| compound | space group | case | theory | remark | result |
|---|---|---|---|---|---|
| RbKTl₂O₂ | Cm | - | r²SCAN | - | ω_max 441 1/cm; highest longitudinal-optic mode frequency at the Brillouin zone centre 441 1/cm; DOS-weighted average phonon frequency ω_av 152 1/cm; Debye temp. (from avg. phonon frequency) 292 K; largest phonon band gap 62 1/cm; zero-point energy 28.3 meV/atom |
| Hf4NiGaN2 | P-6m2 | - | DFT-LDA | - | computed energy band gap 0.00 eV |
| h-BN | - | C replacing N | r²SCAN+rVV10 with HSE06 band edges | further charges may be stable; The perfect crystal gains by a distortion that a defect or a carrier set off in another calculation, so it is probably unstable at 0 K, and these numbers are for the undistorted form | PL FWHM (300 K, hole capture, initial charge -1) 0.54 eV |
| Rb₃AcNb₂O₈ | P-3m1 | - | r²SCAN | - | hole effective mass in the ab plane 12 m0; m_h* (∥ c) 4.2 m0 |
| Sc₃Ga₅O₁₂ | Ia-3d | native Ga interstitial | DD-RSH-CAM | - | E(1+/3+) - E_VBM 5.03 eV; E_CBM - E(1+/3+) 1.71 eV |
| WMo₆ | I4/mmm | - | r²SCAN | - | DOS(E_F) (with SOC) 0.55 per eV per atom |
| Ca2SnO4 | Pbam | +1.5% biaxial strain in the (001) plane | r²SCAN | - | min. optical phonon freq. at Γ (imag. as negative) 104.3 1/cm |
| PbPdO₂ | Imma | - | r²SCAN | - | DOS(E_F) (with SOC) 0.014 per eV per atom |
| SrCu₆Ga₆ | Immm | - | r²SCAN | - | hyperbolic bandwidth 0.00 eV; avg. Im ε_inter for λ from 800 to 2500 nm 50 |
| In₂Al₅P₅Sb₂ | R3m | uniaxial strain ∥ [11-20]: +1.5% | r²SCAN | - | average volume per atom 24.6 A^3/atom |
| Ca2Ag2Sn | P4/mbm | - | r²SCAN | - | V_zz(Sn) 6.86 ×10²¹ V/m²; EFG asymmetry (Sn) 0.00 |
| GeSe | R-3m | - | r²SCAN + spin-orbit coupling | The undoped crystal's own electrons and holes change the coefficient by 10 μV/K or more up to 10¹⁹ per cm³ at 300 K, up to 10²⁰ at 600 K and up to 10²⁰ at 900 K, and the second set's often at heavier doping and lower temperature too. Those values, of which some even have their sign reversed, hang on the gap, and on giving electrons and holes the same relaxation time. r2SCAN usually makes a gap too narrow. HSE06 gives these bands a gap of 0.23 eV | intrinsic charge-carrier density (n_i, 300 K) 2.7e+18 cm⁻³; intrinsic charge-carrier density (n_i, 600 K) 1.9e+19 cm⁻³; intrinsic charge-carrier density (n_i, 900 K) 4.7e+19 cm⁻³ |
| Ti₅GaAs₂ | I4/mcm | - | r²SCAN | - | dip position in the reflection spectrum 410 nm; dip reflectance 39 % |
| RbKRhCl₆ | P312 | - | r²SCAN+rVV10 shifted to the HSE06 gap | - | computed E_onset − E_g 0.09 eV; absorption threshold for vertical transitions at α = 10 μm⁻¹ 2.07 eV; ideal solar cell efficiency for a 0.5 μm thick absorber with direct absorption only 23.6 % |
| KNH₂SO₃ | Pbcm | - | r²SCAN | - | K 3p orbital occupancy per atom 6.0; K 3p-band center vs. VBM (occupied states) -10.99 eV; N 2p orbital occupancy per atom 4.3; N 2p-band center vs. VBM (occupied states) -4.07 eV; H 1s orbital occupancy per atom 0.5; H 1s-band center vs. VBM (occupied states) -6.75 eV |
| CaMnP₂O₇ | P2₁/c | - | r²SCAN+U | - | DOS effective mass m_d* of the conduction band 0.51 m0; N_c at 300 K 9.2e+18 cm⁻³; energy distance to the next-lowest conduction band with the same spin orientation 0.56 eV; hole density-of-states effective mass 14 m0; effective density of states at the valence band edge at 300 K 1.4e+21 cm⁻³; E(VB) − E(VB−1) in the spin channel of the valence-band maximum 0.13 eV |